Simulation summary

formula	symmetry	method	computed band-gap energy [eV]
BiFS	P6₃/mmc, No. 194	HSE06	1.92